Sr3CrTi2O9 (space group #12) by r²SCAN+U and HSE06 → optical permittivity ε_opt 5.49, refractive index 2.34, birefringence 0.112, electronic zero-frequency reflectivity R(0) 0.162, electronic polarizability 25.1 Å³ per formula unit, ωLO,max 838 cm⁻¹
Co2Ag2Ni (space group #107) by PET-OMat-S (machine-learned potential) → formation energy per atom 0.18 eV/atom
Cu2SiO3(SeO3) (space group #14) by HSE06+D3 → formation energy per atom -1.36 eV/atom
La8Bi5Se (space group #82) by r²SCAN+rVV10 → Js 0.058 T, spin polarization at EF -21 %
KCrS3 (space group #71) by r²SCAN+rVV10 → energy above hull (E_hull) 196 meV atom⁻¹, atomisation energy per atom 3.63 eV/atom, theoretical density 2.52 g/cm3
BaAu2P4 (space group #70), migration of the barium vacancy, ion charge: 2, path: the easiest by HSE06 on a learned potential's paths → barrier height for migration 2.48 eV
CsAgH4N2 (space group Pm) by PET-OMAD-S (machine-learned potential) → lowest q = 0 optical phonon frequency ν_opt (minus sign if imaginary) -408.3 cm⁻¹
diamond cubic silicon, substitutional bismuth paired with the silicon self-interstitial by r²SCAN → transition level ε(3+/+) measured from the VBM 0.13 eV, transition level ε(+/0) measured from the VBM 0.49 eV, acceptor ionization energy (0/-) 0.65 eV